Simulation summary

## BiRuF7 in P21/c
r2SCAN+rVV10 results
unit cell volume: 524.9 Å³
number of atoms in the cell: 36
volume per atom: 14.58 Å³

## LaCu4Ni in Cmmm, no. 65
CHGNet 0.3.0 (machine-learned potential) results
unit cell volume (Z = 2): 184.1 Å³

## CsCl-type VFe
MACE-MPA-0 (machine-learned potential) results
unit cell volume (Z = 1): 23.72 Å³

## Ni7Ge in Fm-3m
r²SCAN results
unit cell volume (32 atoms): 345.9 Å³

## WMo3 in Fm-3m, no. 225
r²SCAN results
unit cell volume: 251.4 Å³
number of formula units Z: 4

## Ca3MgSi2O8 in C2/c, no. 15
r²SCAN results
unit cell volume (Z = 4): 656.3 Å³
volume per atom: 11.72 Å³

## Zr3Mo3Si2P in P-62m, no. 189
PBE results
unit cell volume (Z = 1): 149.4 Å³

## teschemacherite (NH4HCO3)
r2SCAN+rVV10 results
unit cell volume: 639.2 Å³
number of atoms in the cell: 80

## MgTe in Pmmn, no. 59
PET-OMat-S (machine-learned potential) results
unit cell volume: 446.0 Å³
number of atoms in the cell: 12

## Ta5VRhNi in P1, no. 1
r²SCAN results
unit cell volume (Z = 1): 128.3 Å³

## ThSi in Pnma, no. 62
LAK results
unit cell volume: 200.0 Å³
number of formula units Z: 4

## DyClF2 in P2_1/m, no. 11
optB86b-vdW results
unit cell volume (8 atoms): 125.0 Å³

## Y2PdGe3 in P6/mmm
r²SCAN results
unit cell volume (12 atoms): 247.6 Å³
volume per atom: 20.63 Å³

## CoCu in Cm, no. 8
SevenNet-l3i5 (machine-learned potential) results
unit cell volume: 137.4 Å³
number of formula units Z: 6

## AuMg5Ga4 in R-3m
r²SCAN results
unit cell volume (hexagonal axes, 30 atoms): 573.4 Å³
volume per atom: 19.11 Å³

## BaLaPt in Cmcm
PBE results
unit cell volume: 446.3 Å³
number of atoms in the cell: 12